Simulation summary

1. ordered Ga0.875Al0.125Sb in F-43m, point defect Si(Al), growth conditions giving the lowest defect formation energy: r²SCAN+rVV10 with HSE06 band edges defect formation energy ΔH_D,q (q = +1, E_F = E_V) 0.27 eV, defect formation energy ΔH_D,q (q = 0, E_F = E_V) 1.19 eV, defect formation energy ΔH_D,q (q = -1, E_F = E_V) 2.59 eV
2. CuSiF6·4H2O in P21/c: r²SCAN+rVV10 shifted to the HSE06 gap zero-frequency electronic refractive index 1.42, ε_∞ 2.02, real part of the complex refractive index at 589 nm 1.43, optical birefringence (λ → ∞) 0.054, birefringence Δn at 589 nm 0.056, Abbe number 110
3. CuTlAsCl6 in C2: HSE calculated band gap E_g 2.0 eV
4. Ca2ZnO3 in Cmc21: r²SCAN highest linear electro-optical (Pockels) coefficient 2.64 pm/V, (n³r)_max 16.8 pm/V, max. EO figure of merit n³r/ε_r (ε_r parallel to the field) 1.23 pm/V